When a neutral B vacancy in HZn2BO4 in P21 (32-atom cell, from the pure elements) is calculated with DFT-HSE06 (remark: doubtful: it includes the strain energy of another functional's geometry), the formation energy E_f is 10.38 eV.
We ran BLYP on a neutral O vacancy (next to 4 Sc) in SrSc2O4 in Cmcm (42-atom cell, from the pure elements) (remark: doubtful: it includes the strain energy of another functional's geometry) and found that its formation energy E_f is 6.81 eV.
We ran DFT-r2SCAN on a neutral missing Co atom in monoclinic Zr2CoSi2 in C2/m, No. 12 (Co-rich conditions) and found that its formation energy E_f is 1.70 eV.
When a neutral In vacancy in Sc3In3Al2N8 in P3m1 (32-atom cell, from the pure elements) is calculated with DFT-PBEsol (remark: doubtful), the formation energy E_f is 6.24 eV.